ScTlFr2F6 [Fm-3m] | r²SCAN | splitting of the top two valence bands: 1.63 eV
CdBaSbCl [P4/nmm] | r²SCAN+rVV10 | splitting of the top two valence bands: 0.00 eV
TbPrH2Cl4 [P-6m2] | r²SCAN+rVV10 | splitting of the top two valence bands: 0.36 eV